First-principles data

[DD-r2SCANH with spin-orbit coupling] Cs3Ca2Br4Cl3 (space group I4/mmm): calculated band gap Eg = 7.6 eV
[optB86b-vdW] GeBr2 (space group Pmn21): magnetic moment per atom = 0.0 μ_B/atom
[PBE] Zr2BTe (space group P63/mmc, #194): lowest Drude plasma frequency in any crystal direction = 3.23 eV, maximum plasma frequency over all directions = 4.00 eV, rms electron velocity at the Fermi level = 4.17 10⁵ m/s, ρ × λ = 15.6 10⁻¹⁶ Ω m², ρλ along the best axis = 13.9 10⁻¹⁶ Ω m², resistivity × electron MFP, worst axis = 21.0 10⁻¹⁶ Ω m²
[r2SCAN] CuNiCl4 (space group I-4, #82): formation energy from the elements = -0.7 eV per atom
[r2SCAN+rVV10] TlGaAs2 (space group I-42d): calculated band gap Eg = 0.0 eV
[HSE06] Sr3ZrAs2S2 (space group R-3m, #166): mean atomic volume = 26 Å3/atom
[r2SCAN+rVV10] PbMn2ZrO6 (space group Pmc21, #26): mean atomic volume = 11 Å3/atom
[r2SCAN] Ir3Te6I2 (space group R-3): rigidity modulus = 45.2 GPa, Young's modulus (Y) = 111 GPa